DFT results

| compound | symmetry | functional | result |
|---|---|---|---|
| RbErZnTe3 | #63 | r²SCAN+rVV10 | electric field gradient Vzz at Rb 0.58 ×10²¹ V/m²; η of the EFG at Rb 0.40; modulus of the rubidium nuclear quadrupole coupling e²Qq/h 1.86 MHz; highest zero-field quadrupole resonance frequency of the Rb nuclei 0.956 MHz; electric field gradient Vzz at Zn -2.63 ×10²¹ V/m²; η of the EFG at Zn 0.63 |
| W5RuIr6 | #71 | r²SCAN | electric field gradient Vzz at Ru 1.46 ×10²¹ V/m²; modulus of the ruthenium nuclear quadrupole coupling e²Qq/h 16.3 MHz; highest zero-field quadrupole resonance frequency of the Ru nuclei 4.73 MHz |
| Pd8AuGe2 | #71 | r²SCAN | electric field gradient Vzz at Ge 3.39 ×10²¹ V/m²; η of the EFG at Ge 0.81; modulus of the germanium nuclear quadrupole coupling e²Qq/h 16.0 MHz; highest zero-field quadrupole resonance frequency of the Ge nuclei 2.53 MHz |
| Cs6InS4 | P63mc | r²SCAN+rVV10 | electric field gradient Vzz at In 1.10 ×10²¹ V/m²; η of the EFG at In 0.00; modulus of the indium nuclear quadrupole coupling e²Qq/h 20.6 MHz; highest zero-field quadrupole resonance frequency of the In nuclei 3.43 MHz |
| Cr3SeI4Cl3 | #156 | r²SCAN+U+rVV10 | electric field gradient Vzz at Cr -0.62 ×10²¹ V/m²; η of the EFG at Cr 0.30; modulus of the chromium nuclear quadrupole coupling e²Qq/h 2.24 MHz; highest zero-field quadrupole resonance frequency of the Cr nuclei 1.13 MHz; electric field gradient Vzz at Se -6.73 ×10²¹ V/m²; η of the EFG at Se 0.00 |
| SrCaAu4 | P6/mmm | r²SCAN | electric field gradient Vzz at Sr -0.97 ×10²¹ V/m²; η of the EFG at Sr 0.00; modulus of the strontium nuclear quadrupole coupling e²Qq/h 7.15 MHz; highest zero-field quadrupole resonance frequency of the Sr nuclei 1.19 MHz; electric field gradient Vzz at Ca 0.70 ×10²¹ V/m²; η of the EFG at Ca 0.00 |
| SnH2I2 | C2/m | r²SCAN+rVV10 | electric field gradient Vzz at Sn -9.82 ×10²¹ V/m²; η of the EFG at Sn 0.48; electric field gradient Vzz at I -36.0 ×10²¹ V/m²; η of the EFG at I 0.92; modulus of the iodine nuclear quadrupole coupling e²Qq/h 598 MHz; highest zero-field quadrupole resonance frequency of the I nuclei 160 MHz |
| HfZr2C2 | Immm | r²SCAN | electric field gradient Vzz at Hf 44.3 ×10²¹ V/m²; η of the EFG at Hf 0.05; modulus of the hafnium nuclear quadrupole coupling e²Qq/h 3612 MHz; highest zero-field quadrupole resonance frequency of the Hf nuclei 774 MHz; electric field gradient Vzz at Zr -6.95 ×10²¹ V/m²; η of the EFG at Zr 0.23 |